When LaCu2In5 in Immm is calculated with r2SCAN, the interband ε2 (0.5 eV) is 71, the interband ε2 (0.75 eV) is 60, the interband ε2 (1 eV) is 50, the interband ε2 (1.25 eV) is 48, the interband ε2 (1.5 eV) is 38 and the interband ε2 (2 eV) is 31. We ran r2SCAN on Pt2Ag3Au2 in C2/m and found that its interband ε2 (3 eV) is 11 and its interband ε2 (5 eV) is 4.8. When Sr2Pd4PtSb3 in No. 115 is calculated with r2SCAN, the interband ε2 (3 eV) is 5.4 and the interband ε2 (5 eV) is 5.9. When Sr2Rh12Si7 in No. 174 is calculated with r2SCAN, the interband ε2 (3 eV) is 12 and the interband ε2 (5 eV) is 6.1.